Computed values

crystal; space group; functional; N(E_F) [per eV per atom]
Zr3SnB; Cmcm; r2SCAN; 0.52